[LDA] TiGeSb (P4/nmm): D(E) averaged from about 0.2 eV below to about 0.2 eV above E_F = 0.429 states/eV per atom
[PET-OMAD, anharmonic (SCPH), at 300 K (on a structure that the potential relaxed and DFT didn't)] Cs2NaBiO4 (I-4), temperature: 300: V(300 K) from SCPH with an ML potential = 22.81 Å^3/atom
[r2SCAN+rVV10] GaCsTe2 (No. 15): ρ = 4.79 g/cm3, energy above the convex hull of competing phases = 30 meV atom⁻¹, cohesive energy E_c = 3.07 eV/atom
[r²SCAN] Ni5Ca (No. 191): incompressibility = 140 GPa
[r²SCAN] CuPt-ordered In0.5Ga0.5P: computed energy band gap = 1.08 eV; vs measured: band gap = 1.85 eV (CuPt-ordered, 298 K, ordered alloy, smallest gap observed)
[r2SCAN, for one domain at 0 K] Li4Na2Br3Cl3 (No. 156): absolute value of the piezoelectric charge constant d_33 along the c axis = 7.5 pC/N
[r²SCAN] Ni4HfLu (No. 216): ρ = 11.74 g/cm3, energy above the convex hull of competing phases = 46 meV atom⁻¹, cohesive energy E_c = 5.32 eV/atom, DOS(E_F) = 0.63 per eV per atom
[r²SCAN] Ca3AsBr3 (No. 221): ρ = 3.48 g/cm3, cohesive energy E_c = 3.92 eV/atom
[r²SCAN] Zn3Na2O4 (No. 12): ΔE_f = -1.59 eV/atom
[r²SCAN] SnSrS3 (No. 62): average electron effective mass = 0.66 m0
[optB86b-vdW] MgRb2SbI (No. 129): magnetic moment per atom = 0.00 Bohr magnetons per atom
[r2SCAN+U] ReV3In4O14 (No. 166): ρ = 6.96 g/cm3